Simulation summary

According to Stillinger-Weber (force field), Cd3ZnSe3Te in #8 (remark: without LO-TO splitting) has a top zone-centre optical mode of 298 cm⁻¹. According to r2SCAN+rVV10, Hg2Cd3SeS4 in I-4m2 has a closest Cd–S contact distance of 2.54 Å, a closest Hg–S contact distance of 2.56 Å and a closest Hg–Se contact distance of 2.64 Å. According to DFT (r2SCAN), Fe5Pt in #65 has an enthalpy of formation of -0.2 eV per atom. According to r2SCAN+rVV10 with HSE06 band edges, interstitial H in dehydroxylated pyrophyllite (Al2Si4O11) in P-1 has a transition level ε(+1/-1) measured from the VBM of 3.81 eV and a transition level ε(+1/-1) measured down from the CBM of 2.30 eV. At the r2SCAN+rVV10 level, Ba6BiSb2As in #14 shows a zz component of the Bi electric-field-gradient tensor in its principal axis system of 23.3 ×10²¹ V/m², an EFG asymmetry parameter η at the Bi site of 0.29, a magnitude of the Bi quadrupole coupling constant of 238 MHz, a highest-frequency Bi NQR line of 39.3 MHz, a zz component of the Sb electric-field-gradient tensor in its principal axis system of -7.28 ×10²¹ V/m² and an EFG asymmetry parameter η at the Sb site of 0.61. At the DFT (PBEsol) level, half-Heusler ZrIrSb shows a static relative permittivity of 22. According to r2SCAN with HSE06 band edges, HfRh3 on top of 4H-SiC(0001) (remark: this method failed its lab check) has a Schottky barrier to the conduction band of 1.41 eV and a Schottky barrier to the valence band of 1.73 eV. According to r2SCAN+rVV10, PtZr6Br15 in #229 has an ε′(633 nm) of 5.0 and an imaginary part of the dielectric constant at a wavelength of 633 nm of 4.4. At the r2SCAN+U level, MnZrO4 in #13 shows a 44 component of the elastic stiffness tensor in Voigt notation of 66.3 GPa, a 55 component of the elastic stiffness tensor in Voigt notation of 119 GPa, a 66 component of the elastic stiffness tensor in Voigt notation of 113 GPa, a 15 component of the elastic stiffness tensor in Voigt notation of -9.8 GPa, a 25 component of the elastic stiffness tensor in Voigt notation of -63.4 GPa and a 35 component of the elastic stiffness tensor in Voigt notation of -22.9 GPa. At the hybrid DFT (HSE06) level, K2NpPuS4 in #10 shows a calculated bandgap energy of 1.4 eV. At the DFT (r2SCAN) level, Hf3Pd4Sb4 in I-42m shows a Bader partial charge averaged over Hf sites of 1.75 e, a Bader partial charge averaged over Pd sites of -1.05 e and a Bader partial charge averaged over Sb sites of -0.27 e. According to DFT (r2SCAN), TiTaP2 in #164 has a bulk modulus B of 165 GPa. According to DFT (PBEsol), Se_i⁰ in Cd3Hg2Se5 in #8 (calculated in a cell of 30 atoms) has a calculated energy gap between occupied and unoccupied states of 0.000 eV. At the DFT (r2SCAN) level, MgCoO2 in #156 shows a net magnetization of 0.0 Bohr magnetons per atom. According to DFT (r2SCAN), Ba2Au2Zn15 in #166 has a cell volume per atom of 18 Å³ per atom. At the hybrid DFT (HSE06) level, the (0001) surface plane of ScTiO3 in #148 (Sc termination above 3 O, from the bulk band edges) shows a surface ionization energy of 6.3 eV.